Calculated properties

r²SCAN gives a dilute Al solute in Co2Ta9S6 (P-62m) (remark: it replaces Co) a solution energy E_sol at solute saturation of 0.73 eV and a ΔV of 2.9 Å³ per solute atom.

r²SCAN gives an isolated Ta solute atom in Co₇NiSi₁₆ (#225) (remark: it replaces Si) a solution energy E_sol at solute saturation of 1.42 eV and a ΔV of 9.0 Å³ per solute atom.

r²SCAN gives an isolated Hf solute atom in MAX-phase Cr₂AlC (remark: it replaces Cr) a solution energy E_sol at solute saturation of 1.89 eV and a ΔV of 8.9 Å³ per solute atom.

r²SCAN predicts that an isolated Ga solute atom in LaMnSi₂ (#63) (remark: it replaces Si) has a solution energy E_sol at solute saturation of 0.11 eV and a ΔV of 2.4 Å³ per solute atom.

r²SCAN predicts that an isolated Mo solute atom in C49-TiSi₂ (remark: it replaces Ti) has a solution energy E_sol at solute saturation of 1.11 eV and a ΔV of -1.3 Å³ per solute atom.

r2SCAN+rVV10 gives an isolated Mn solute atom in sulphotsumoite (Bi₃Te₂S) (remark: it replaces Bi) a solution energy E_sol at solute saturation of 0.61 eV, a ΔV of -10.9 Å³ per solute atom and a magnetic moment m of the solute of 4.3 μB.

r²SCAN gives an isolated In solute atom in delta-AuSn (#194) (remark: it replaces Sn) a solution energy E_sol at solute saturation of -0.04 eV and a ΔV of -2.0 Å³ per solute atom.

r²SCAN predicts that a dilute Mn solute in Sc3In (Pm-3m) (remark: it replaces In) has a solution energy E_sol at solute saturation of 0.30 eV, a ΔV of -4.2 Å³ per solute atom and a magnetic moment m of the solute of -4.3 μB.

r²SCAN predicts that an isolated Si solute atom in ZrSnTe (#129) (remark: it replaces Sn) has a solution energy E_sol at solute saturation of 0.42 eV and a ΔV of -10.6 Å³ per solute atom.

r²SCAN gives an isolated Ir solute atom in Ti₅Al₂C₃ MAX phase (remark: it replaces Al) a solution energy E_sol at solute saturation of 1.68 eV and a ΔV of -4.0 Å³ per solute atom.

r²SCAN gives an isolated Ru solute atom in beta1-Cu₃Al (#225) (remark: it replaces Cu) a solution energy E_sol at solute saturation of 1.04 eV and a ΔV of 2.8 Å³ per solute atom.

r²SCAN predicts that a dilute Fe solute in Y4C5 (Pbam) (remark: it replaces C) has a solution energy E_sol at solute saturation of 2.51 eV, a ΔV of 7.2 Å³ per solute atom and a magnetic moment m of the solute of 1.3 μB.